DFT results

r²SCAN predicts that AgNiSc$_{2}$ (space group P4/mmm) has an ω$_{p}$ of 5.72 eV, an RMS Fermi velocity of 5.44 ×10⁵ m/s, a bulk resistivity × electron mean free path of 8.48 ×10⁻¹⁶ Ω m², a minimum plasma energy ħω_p of 5.63 eV, a maximum Drude plasma frequency of 5.76 eV and a ρλ product along the best axis of 8.39 ×10⁻¹⁶ Ω m².